First-principles data

crystal; space group; system; functional; remark; result
KHgPS4; P21/m; -; r2SCAN+rVV10; -; "Vzz(K) 0.80 ×10²¹ V/m²; K-site field-gradient asymmetry parameter 0.54; K NQCC (absolute value) 1.17 MHz; highest nuclear quadrupole resonance frequency of potassium 0.611 MHz; Vzz(P) -1.70 ×10²¹ V/m²; P-site field-gradient asymmetry parameter 0.20"
FrNaCl2; P4/nmm; -; HSE06; -; theoretical bandgap energy 5.95 eV
CaY6S8; Fm-3m; -; r2SCAN; -; "C11 202 GPa; C12 25.6 GPa; C44 37.2 GPa"
Na2PbTcCl8; P2/m; -; r2SCAN+rVV10; -; "Vzz(Na) 0.63 ×10²¹ V/m²; Na-site field-gradient asymmetry parameter 0.07; Na NQCC (absolute value) 1.58 MHz; highest nuclear quadrupole resonance frequency of sodium 0.790 MHz; Vzz(Pb) -37.0 ×10²¹ V/m²; Pb-site field-gradient asymmetry parameter 0.60"
ZrTiPt; P4/nmm; -; PET-OMat-S (machine-learned potential); -; compression modulus 142 GPa
amorphous Si60Mg40 oxynitride with 46% N; -; -; r2SCAN+rVV10; a learned potential made the glass; "harmonic heat capacity at 500 K 1.01 kJ/(kg K); harmonic heat capacity at 600 K 1.07 kJ/(kg K)"
interface of Ge0.6875Si0.3125 with Sn0.09375Ge0.90625 on a (110) Ge substrate; -; -; HSE06 with spin–orbit coupling; -; "CBM of the second layer relative to the first layer -0.117 eV; VBM of the first layer relative to the second layer -0.412 eV; theoretical band gap of the first layer 0.893 eV; theoretical band gap of the second layer 0.364 eV"
PtPb2; I4/mcm; -; r2SCAN; -; "imaginary dielectric function ε2 (interband only) at 3 eV 17; imaginary dielectric function ε2 (interband only) at 5 eV 7.3"
CaY2Mg3; P4/mmm; -; r2SCAN; metallic, and in good metals electrons carry most of the heat; "K/μ 1.60; longitudinal sound velocity vL 4.93 km/s; transverse sound velocity 2.87 km/s; vm 3.19 km/s; Debye temp. 309 K; minimum phonon thermal conductivity 0.63 W/m·K"
MgGeAsP; I212121; -; PBEsol+D3(BJ); doubtful; "orientationally averaged electronic relative permittivity εr,∞ 10.64; zero-frequency electronic refractive index (directional average) 3.263"
RuAl3; P42/mnm; -; r2SCAN; -; "Ru 4d orbital occupancy per atom 7.7; centre of gravity of the occupied Ru 4d states with respect to the top of the valence band -2.85 eV; Al 3p orbital occupancy per atom 1.9; centre of gravity of the occupied Al 3p states with respect to the top of the valence band -3.50 eV"
Li5NbO5; C2/c; negative charge carriers (e⁻); r2SCAN with spin–orbit coupling; -; "Seebeck coefficient at 900 K and a carrier concentration of 1e+18 cm⁻³ -700 μV/K; Seebeck coefficient at 900 K and a carrier concentration of 1e+19 cm⁻³ -502 μV/K; Seebeck coefficient at 900 K and a carrier concentration of 1e+20 cm⁻³ -310 μV/K; Seebeck coefficient at 900 K and a carrier concentration of 1e+21 cm⁻³ -152 μV/K"